Calculated properties

Within r2SCAN+rVV10, Ti2MnRh2AuAlGa in I212121, #24 is found to have a conventional cell volume of 449.5 Å³ and a number of atoms in the cell of 32.
Within DFT (r2SCAN), the lanthanum platinum germanide La3Pt2Ge3 in Cmcm, #63 is found to have a unit cell volume (Z = 4) of 769.0 Å³.
wurtzite AlN in P63mc was studied in MACE-MPA-0+D3(BJ) (machine-learned potential), where its unit cell volume equals 41.68 Å³ and its number of atoms in the cell equals 4.
Within DFT (r2SCAN), zirconium digermanide in Cmcm, #63 is found to have a volume of the unit cell (Z = 4) of 219.0 Å³.
PbSnSTe in Pmm2, #25 was studied in DFT (PBE), where its unit-cell volume equals 128.9 Å³ and its number of formula units Z equals 1.
Within hybrid DFT (HSE06), the lanthanum copper oxide LaCu3O4 in Pm-3n, #223 is found to have a cell volume (16 atoms) of 190.1 Å³.
Within r2SCAN+D3(BJ), Nb2Re2S5Te3 in P3m1 is found to have a volume of the unit cell (12 atoms) of 247.2 Å³ and a volume per atom of 20.60 Å³.
Within PBE+rVV10L, fcc Fe in Fm-3m is found to have a volume of the unit cell of 41.75 Å³, a number of atoms in the cell of 4 and a volume per atom of 10.44 Å³.